First-principles data

Q: What does WC give for GaInPAs (space group Pmm2)?
A: The conventional cell volume is 95.86 Å³, the number of formula units Z is 1 and the volume per atom is 23.97 Å³.

Task: estimate the PET-OMAD-S (machine-learned potential) result for W3CrO12 (space group R-3).
Answer: unit cell volume (hexagonal axes, 48 atoms) 603.8 Å³ and volume per atom 12.58 Å³

Q: What does r2SCAN give for HfNb2Al2 (space group P4/mbm)?
A: The conventional cell volume is 178.4 Å³, the number of formula units Z is 2 and the volume per atom is 17.84 Å³.

Q: What does r2SCAN give for MnFe4Pd2Ni (space group P4/mmm)?
A: The cell volume (Z = 1) is 104.0 Å³.

Task: estimate the HSE06 result for HgCd3Sb4AsP3 (space group P21).
Answer: unit cell volume (24 atoms) 710.4 Å³ and volume per atom 29.60 Å³

Q: What does GAM give for CdHg2ZnTe4 (space group P-4m2)?
A: The unit cell volume is 297.4 Å³, the number of formula units Z is 1 and the volume per atom is 37.17 Å³.

Q: What does PW91 give for InAlPAs (space group Pmm2)?
A: The unit cell volume is 99.27 Å³ and the number of formula units Z is 1.

Q: What does r2SCAN give for Co2PdBe2 (space group I4/mmm)?
A: The unit cell volume (Z = 2) is 101.9 Å³.

Task: estimate the r2SCAN+U result for Gd2Ni2O5 (space group P4/mmm).
Answer: volume of the conventional unit cell 103.9 Å³ and number of formula units Z 1

Q: What does LAK give for TaTcIrAl (space group P-43m)?
A: The volume of the unit cell is 244.6 Å³ and the number of formula units Z is 4.

Q: What does PBEsol give for KLi2AcBi2 (space group P-3m1)?
A: The cell volume is 185.1 Å³, the number of atoms in the cell is 6 and the volume per atom is 30.84 Å³.

Q: What does bond-order (force field) give for wurtzite CdTe (space group P63mc)?
A: The volume of the conventional unit cell is 136.3 Å³ and the number of atoms in the cell is 4.